Calculated properties

## Zr₂AgIn₅ (Pbam, #55)
DFT-r2SCAN results
mean net atomic charge of Zr from Bader analysis: 1.18 e
mean net atomic charge of Ag from Bader analysis: -0.57 e
mean net atomic charge of In from Bader analysis: -0.36 e